Computed values

Sr5Fe4WO15 (strontium iron tungsten oxide) (#12) by r2SCAN+U -> ΔE_hull 5 meV/atom, calculated density 6.03 g/cm3
CaMg3(CO3)4 (R32) by r2SCAN (remark: signs depend on the cell's orientation) -> electronic contribution to the electro-optic coefficient r11 -0.78 pm/V, electronic contribution to the electro-optic coefficient r41 0.00 pm/V
Ta2Si (tantalum silicide) (#62) by HSE06 -> density of states within about 0.4 eV of the Fermi energy 0.280 states/eV per atom
RuRh2Ga3 (P-3m1) by r2SCAN -> interband ε2 at 0.5 eV 26, interband ε2 at 0.75 eV 17, interband ε2 at 1 eV 16, interband ε2 at 1.25 eV 17, interband ε2 at 1.5 eV 15, interband ε2 at 2 eV 16
NbCo4Ti5 intermetallic (#123), P = 9 GPa by OFR2 -> net magnetization 0.33 μ_B/atom
La2GeRuO8 (#5) by r2SCAN -> ΔEf -2.40 eV/atom
CuGaAl intermetallic (#107) by TPSS -> density of states within about 0.2 eV of the Fermi energy 0.337 states/eV per atom, average band velocity magnitude at EF 12.04 10⁵ m/s, ΔE relative to F-43m 33.93 meV/atom
Au4Pb4Bi3Sb (gold lead bismuth antimonide) (#215) by PET-OMAD-S (machine-learned potential) -> ΔEf -0.04 eV/atom
Pd5CuIn2 (Pbam) by revTPSS -> net magnetization 0.00 μ_B/atom
RhPd3B2 (rhodium palladium boride) (#12) by r2SCAN -> real part of the relative permittivity at 633 nm -0.64, imaginary permittivity ε″ at 633 nm 18
CdGe2As2 (#166) by r2SCAN+rVV10 -> compression modulus 66 GPa
PtSbAs (#14) by r2SCAN -> density of states at the Fermi level with spin-orbit coupling 0.14 per eV per atom